Simulation summary

Formula; Symmetry; Case; experiment; Theory; Remark; Result
F6MoTl; C2/m, #12; -; -; r²SCAN+U; -; "main component V_zz of the EFG tensor at Tl 3.80 ×10²¹ V/m²; EFG asymmetry parameter η at the Tl site 0.80; main component V_zz of the EFG tensor at Mo 17.5 ×10²¹ V/m²; EFG asymmetry parameter η at the Mo site 0.19; abs(C_Q) for Mo 9.29 MHz; highest pure quadrupole resonance frequency of molybdenum 2.77 MHz"
AlGa2Sc3; P4/mmm, #123; -; -; DFT (r2SCAN); -; "hyperbolic bandwidth 0.00 eV; mean imaginary dielectric constant ε₂ due to interband transitions at wavelengths of 800 to 2500 nm 26"
LaN2OTa; Fmmm, #69; p-type carriers; -; HSE06 with spin–orbit coupling; -; "highest power factor normalised by the relaxation time at 300 K 14 ×10¹⁰ W/(m K² s); highest power factor normalised by the relaxation time at 600 K 37 ×10¹⁰ W/(m K² s); highest power factor normalised by the relaxation time at 900 K 66 ×10¹⁰ W/(m K² s)"
Nb14SnSb; Cmmm; -; -; DFT (r2SCAN); -; "spectral reflectance R(λ) at 450 nm 53 %; spectral reflectance R(λ) at 550 nm 58 %; spectral reflectance R(λ) at 633 nm 62 %; spectral reflectance R(λ) at 650 nm 63 %"
PbBeCrF6; P1; -; -; r²SCAN+U; -; theoretical band-gap energy 2.57 eV
CrNiRh6; P4/mmm, #123; -; -; DFT (r2SCAN); -; "saturation magnetic polarisation J_s 0.022 T; spin polarisation P(E_F) -38 %"
YSiF7; P21; electrons; -; HSE06 with spin–orbit coupling; The electrons are so heavy that they may hop rather than move in bands, which the calculation assumes; "absolute Seebeck coefficient S(T = 300 K) at doping level N = 1e+18 cm⁻³ -719 μV K⁻¹; absolute Seebeck coefficient S(T = 300 K) at doping level N = 1e+19 cm⁻³ -521 μV K⁻¹; absolute Seebeck coefficient S(T = 300 K) at doping level N = 1e+20 cm⁻³ -323 μV K⁻¹; absolute Seebeck coefficient S(T = 300 K) at doping level N = 1e+21 cm⁻³ -132 μV K⁻¹"
AgAlF6Sr; P-31c, #163; -; -; DFT (r2SCAN); -; bulk modulus 63 GPa
Ba5Zn6; P-6m2; -; -; SCAN+rVV10; -; DOS near E_F (about ±0.4 eV) 0.794 states/eV per atom
Ca2Cu; Pnma, #62; -; -; r²SCAN+rVV10; -; formation enthalpy -0.07 eV per atom
CaSc2O4; Cmcm; no spin; CaSc2O4 (Pnma): density = 3.89 g/cm³; DFT (r2SCAN); -; "density 3.89 g/cm3; cohesive energy E_c 6.75 eV per atom"
AsTe2Ti2; R-3m, #166; -; -; r²SCAN+rVV10; -; "perceptual lightness L* 72; a* 1; b* value -5; CIELAB chroma C* 5"
HfGeS4; Cmc21; -; -; r²SCAN and r²SCAN+rVV10; -; ε(0) 10.0
AuCaLaSn; F-43m, #216; -; -; DFT (r2SCAN); metallic, and in good metals electrons carry most of the heat; "bulk-to-shear modulus ratio 2.30; speed of longitudinal sound waves 3.45 km s⁻¹; transverse sound velocity 1.81 km s⁻¹; average sound velocity 2.03 km s⁻¹; Debye temperature T_D 199 K; amorphous limit of the lattice thermal conductivity 0.43 W/(m·K)"
Cl4CuSc; I-4, #82; -; -; DFT (PBEsol); doubtful: it relaxed to a cell whose proportions differ from the given one's by over 8%; ε(0) 5.4
AmCrNbO6Sr; F-43m, #216; -; -; r²SCAN+U; -; "d_NN(Cr–O) 1.97 Å; d_NN(Nb–O) 1.98 Å; d_NN(Am–O) 2.79 Å; d_NN(Sr–O) 2.79 Å"
Ba2CuMnO14P4; P1, #1; -; -; r²SCAN+U; -; bulk modulus 61 GPa
Ag2LiPt5; I4/mmm, #139; under biaxial strain of -1.5% in the (001) plane; -; PET-MAD-S 1.6 (machine-learned potential); -; mean atomic volume 15.1 Å^3/atom
Mo2ReTe8V; Imm2, #44; -; -; PBEsol+DMFT; -; "maximum long-time d-shell magnetic moment in the paramagnetic phase 0.072 Bohr magnetons; largest instantaneous d-shell moment m_inst 1.912 Bohr magnetons"
MgSr3Zn2; P4/mmm, #123; -; -; DFT (r2SCAN); -; "stiffness matrix element C11 42.3 GPa; stiffness matrix element C12 15.8 GPa; stiffness matrix element C13 17.9 GPa; stiffness matrix element C33 35.8 GPa; stiffness matrix element C44 21.7 GPa; stiffness matrix element C66 19.6 GPa"
AlSc2Y6; P42/mnm, #136; -; -; DFT (r2SCAN); -; density 4.07 g/cm3
Li4Nb2Ni3O16Pd3; P1, #1; double counting: following, bands: r2scan, kelvin: 600; -; r²SCAN+DMFT at 600 K; -; DMFT magnetic-ion character of the band-edge states (lesser of the two edge values, 0 if there is no gap or a broad band defines it) 0.00 %
bilayer with W0.25Mo0.75Se2 on top of PtSeS; -; -; -; r²SCAN+rVV10 with HSE06 band edges; -; conduction-band offset (top layer minus the bottom layer) 0.754 eV
PdAu2Zn; P4mm; -; -; r²SCAN+rVV10; -; formation enthalpy -0.27 eV per atom